Task: estimate the r2SCAN result for grossite CaAl4O7.
Answer: peak center of the strongest Raman line 413 1/cm, integrated intensity of the strongest Raman line as a percentage of the total 21, differential Raman cross section per unit volume of the strongest line 10 ×10⁻⁹ per cm per sr, total Raman scattering efficiency 49 ×10⁻⁹ per cm per sr and directionally averaged high-frequency permittivity 2.68